Calculated properties

At the r2SCAN level, Rh2Pt (space group Pnma) shows a real part of the dielectric constant at a wavelength of 633 nm of -35 and a dielectric loss factor ε″ at 633 nm wavelength of 29.